DFT results

PET-OMat-S (machine-learned potential) gives NaCP (Pmmn) a conventional cell volume of 146.3 Å³ and a number of formula units Z of 2.